Crystal  Symmetry  Theory  Remark  Bulk-to-shear modulus ratio  vl [km s⁻¹]  Shear wave velocity [km s⁻¹]  Average sound speed v_avg [km s⁻¹]  Debye temperature [K]  Theoretical minimum κL [W/m·K]
SmNiSi₃  Cmmm  r2SCAN  metallic, and in good metals electrons carry most of the heat  1.35  6.54  4.00  4.41  513  1.2
HfZrTiNi₄As₄  Pm  r2SCAN  metallic, and in good metals electrons carry most of the heat  2.00  5.44  2.98  3.32  397  1.0
YCrF5  P21/c  r²SCAN+U  -  1.63  3.77  2.19  2.43  281  0.68
Ni₂MnSe₄  C2/m  r2SCAN  metallic, and in good metals electrons carry most of the heat  2.14  4.10  2.20  2.46  278  0.68
MgZr₂Cu₆  P6/mmm  r2SCAN  metallic, and in good metals electrons carry most of the heat  2.98  4.69  2.26  2.54  307  0.85
BaB₁₂H₁₂  P31c  r2SCAN  -  2.03  4.22  2.30  2.57  345  1.0
Ca₂AlRhO₅  Cmc2₁  r2SCAN  -  1.86  6.75  3.78  4.21  557  1.6
SrSeO₄  Cmce  r2SCAN  -  2.73  4.64  2.30  2.58  307  0.82
LaAlTeO6  P-31c  r2SCAN  -  2.28  6.56  3.45  3.86  489  1.4
LaPd4In6  P-6m2  r2SCAN  metallic, and in good metals electrons carry most of the heat  3.18  3.95  1.86  2.09  226  0.56
Ag₈Au  I4/mmm  r2SCAN  metallic, and in good metals electrons carry most of the heat  3.66  3.63  1.62  1.83  211  0.57
La₂ZnSn  Fm-3m  r2SCAN  metallic, and in good metals electrons carry most of the heat  2.36  3.57  1.86  2.08  202  0.43
Gd₃FeO₆  Cmc2₁  r²SCAN+U  -  2.36  5.47  2.85  3.19  394  1.1
GeVSe₃  P2₁/m  r²SCAN+rVV10  metallic, and in good metals electrons carry most of the heat  1.84  3.54  1.99  2.21  236  0.54
ordered W₀.₇₅Mo₀.₂₅Cr  P4/mmm  r2SCAN  metallic, and in good metals electrons carry most of the heat  2.02  5.95  3.25  3.63  452  1.2
AgCd2AlS4  I-42m  r2SCAN  -  3.41  4.53  2.08  2.35  245  0.59